## Ga2InSi in Pmmm, #47
TM results
remark: doubtful: the k-mesh, or the interpolation on it, may be too coarse
density of electronic states g(E) within roughly 0.2 eV on either side of the Fermi level: 0.427 states/eV per atom
average band velocity magnitude at EF: 9.460 10⁵ m/s

## Ag3Cl2F in I4/mmm, #139
r2SCAN meta-GGA results
number of electrons in occupied 4d states per Ag atom: 9.9
occupied Ag 4d band centre relative to the VBM: -2.12 eV
number of electrons in occupied 3p states per Cl atom: 5.6
occupied Cl 3p band centre relative to the VBM: -3.82 eV
number of electrons in occupied 2p states per F atom: 5.7
occupied F 2p band centre relative to the VBM: -3.46 eV

## CsRbPb2Br6 in P4/mmm, +1.2% shear strain between [110] and [001]
MACE-MPA-0+D3(BJ) (machine-learned potential) results
E(ε) − E(0): 0.069 meV atom⁻¹
shear stress τ: 0.045 GPa

## CsNO3 in Pmmn
r2SCAN meta-GGA results
bulk modulus B0: 20 GPa
experiment: CsNO3 (P31): bulk modulus 19.2 GPa

## At4K2Te in I4/mmm, #139
r2SCAN+rVV10 results
ΔE_hull: 44 meV atom⁻¹
density ρ: 5.43 g cm⁻³
formation energy per atom including spin-orbit coupling: -0.748 eV/atom

## Rb3PmAc2Se6 in C2/m
r2SCAN+rVV10 results
effective mass of holes in the b direction: 0.87 m_0
a-axis hole effective mass: 0.87 m_0
out-of-plane hole effective mass (⊥ ab): 3.2 m_0

## GaMg2O6Sb in R3, #146
HSEsol results
net spin moment: 0.00 μB/atom

## YAG (Al5O12Y3), La_Al, Wyck. 16a, frac. coords. 0 0 0, most defect-favoring growth limit
r2SCAN with HSE06 band edges results
remark: further charges may be stable
formation energy (charge +1, Fermi level at VBM): 2.12 eV
formation energy (charge 0, Fermi level at VBM): 3.08 eV

## S3Sb2 in C2/m, #12, (100) face, terminated by S over Sb and 2 S, from the bulk band edges
HSE06 hybrid DFT results
E_vac − E_CBM: 4.14 eV

## H4K2Pt in P42/mnm, #136
r2SCAN meta-GGA results
electric field gradient Vzz at K: 0.72 ×10²¹ V/m²
EFG asymmetry parameter η at the K site: 0.00
magnitude of the K quadrupole coupling constant: 1.04 MHz
highest nuclear quadrupole resonance frequency of potassium: 0.522 MHz

## B2Cr2V in P4/mbm, #127
r2SCAN meta-GGA results
bulk modulus B0: 301 GPa

## Y4ScIn2 in R-3m
r2SCAN meta-GGA results
average imaginary part of the interband relative permittivity (800–2500 nm): 27

## CrFeMgO4 in P4122, #91, at T = 600 K
r2SCAN+U results
lattice thermal conductivity: 15 W m-1 K-1
isotopically pure κph: 15 W m-1 K-1
lattice thermal conductivity at a grain size of 100 nm: 8.6 W m-1 K-1
thermal diffusivity of the lattice: 4.0 mm²/s
CV/V: 3.68 MJ/(m³ K)
anharmonic phonon line width in % of frequency (heat-capacity-weighted average): 1.4

## IrNiTe4 in P2/m, #10
r2SCAN+rVV10 results
second-order elastic constant C46: -4.3 GPa

## Rb2Te2 in P-62m, #189
r2SCAN+rVV10 results
frequency of the highest phonon mode: 183 cm^-1
phonon band center: 72 cm^-1
Debye temperature θD from the average phonon frequency: 137 K
largest frequency gap in the phonon band structure: 59 cm^-1
zero-point energy (ZPE): 13.3 meV atom⁻¹
heat capacity per unit mass at constant volume and 298 K: 0.231 J g⁻¹ K⁻¹

## LuSbSe in I4/mmm
CAM-B3LYP+SOC results
cell volume per atom: 24.8 Å^3/atom

## Cu2La2Pd in C2/m, #12
r2SCAN meta-GGA results
real relative permittivity (n² − k²) at 633 nm: -6.4
imaginary part of the relative permittivity at 633 nm: 11

## HHgS in P21/c, #14
r2SCAN+rVV10 results
mh* (5° from a): 0.19 m_0
effective mass of holes at 5° to the ab-plane normal: 0.87 m_0
effective mass of holes in the b direction: 1.7 m_0

## Si0.4375Ge0.5625/Ge on Ge(001)
HSE06 + SOC results
CBO (Ge relative to Si0.4375Ge0.5625): 0.274 eV
VBO (Si0.4375Ge0.5625 relative to Ge): -0.258 eV
computed band gap of Si0.4375Ge0.5625: 0.699 eV
computed band gap of Ge: 0.716 eV

## CrB-type PtTh
r2SCAN meta-GGA results
unscreened plasma frequency: 5.1 eV
root-mean-square Fermi velocity: 0.63 ×10⁶ m/s
Allen–Dynes logarithmically averaged phonon energy: 7.9 meV
root-mean-square phonon energy ħω_2 weighted by electron–phonon coupling: 9.5 meV
Eliashberg function moment 2∫ω α²F(ω) dω: 31 meV²
energy below which phonons contribute 50% of the EPC constant λ: 8.6 meV

## Ge2S14Y6Zn in P3, #143
r2SCAN meta-GGA results
remark: signs depend on the cell's orientation
d11: -0.9 pC/N
d14: 1.6 pC/N
d15: 2.2 pC/N
d22: -0.6 pC/N
d31: 30.4 pC/N
d33: -84.2 pC/N

## Ge4MgRh in I4/mcm, #140
r2SCAN meta-GGA results
maximum ρλ over the transport axes: 27.7 ×10⁻¹⁶ Ω m²

## bixbyite In2O3 in Ia-3, #206, Mo_In, 24d site (0.28, 0, 0.25)
r2SCAN with HSE06 band edges results
remark: further charges may be stable
zero-phonon line for hole capture in charge state +2: 1.76 eV
lattice relaxation energy for hole capture by the +2 charge state: 0.77 eV
mean phonon energy ħω for hole capture at q = +2: 72 meV
Huang–Rhys factor (lower bound) for hole capture in the +2 charge state: 10.7
classical barrier height Eb for nonradiative h⁺ capture at q = +2: 0.32 eV
emission peak energy for radiative hole capture in charge state +2: 0.99 eV

## In2Al(BO3)3 in P-3c1, neutral O vacancy, O-rich
HSE06 hybrid DFT results
formation enthalpy: 5.61 eV